Within PBEsol+DMFT, hexagonal ZrNiGa (P-62m) is found to have a Sommerfeld constant of 2.601 mJ/(mol K²). 1T-VSe2 (P-3m1) (at 1 GPa) was studied in PBEsol+DMFT, where its Sommerfeld constant equals 11.520 mJ/(mol K²). Within PBEsol+DMFT, Z-phase NbCrN(101) (film thickness 8.3 Å) is found to have a Sommerfeld constant of 9.486 mJ/(mol K²). cubic Ru5Ni3 (Im-3m) was studied in PBEsol+DMFT, where its Sommerfeld constant equals 45.320 mJ/(mol K²). Within PBEsol+DMFT, Hf4Fe (I4/m) (at 6 GPa) is found to have a Sommerfeld constant of 17.930 mJ/(mol K²). Within PBEsol+DMFT, RuCo4Al4Si (Amm2) is found to have a Sommerfeld constant of 12.13 mJ/(mol K²). Within PBEsol+DMFT, rhombohedral TaVCrC2(11-20) (R3m) (film thickness 4.5 Å) is found to have a Sommerfeld constant of 9.735 mJ/(mol K²). trigonal V3Se2Te4 (P3m1) was studied in PBEsol+DMFT, where its Sommerfeld constant equals 56.160 mJ/(mol K²).